Simulation summary

FeAl in R-3m
functional: DFT (PBEsol)
unit cell volume (hexagonal axes): 69.15 Å³
number of formula units Z: 3

hexagonal Fe7Ru in P-6m2, No. 187
functional: optB88-vdW
unit cell volume (8 atoms): 85.74 Å³